Calculated properties

CuZnTi4N3(13-3) slab (#8) by r2SCAN => surface energy 1.5 J/m2
GeB4Se4(001) slab (#82) by r2SCAN+rVV10 => surface energy 1.0 J/m2